Simulation summary

Rh2CdSe4 in #227; DD-r2SCANH with spin-orbit coupling; lowest direct band-to-band transition energy minus band gap in DD-r2SCANH 0.13 eV
AuSb2Te in R-3m; r2SCAN+rVV10; unscreened free-carrier plasma energy ħω_p 8.94 eV; minimum unscreened plasma energy over polarizations 8.49 eV; first (lowest) plasmon energy 16.08 eV; plasmonic FOM (−Re ε/Im ε) at 633 nm 2.6; α_s (opaque sample) 12 %; T_vis of a 10 nm film 20 %